Crystal & Space group & Method & Electrons outside the atoms per formula unit \\
\hline
Au4 Rb10 Se1 & R-3m & r2SCAN & 0.12 \\
Ca8 N4 S1 & F-43m & r2SCAN & 0.95 \\
In1 Mg6 Zn6 & Immm & r2SCAN & 0.12 \\
Ag1 Pd1 Y4 & F-43m & r2SCAN & 0.43 \\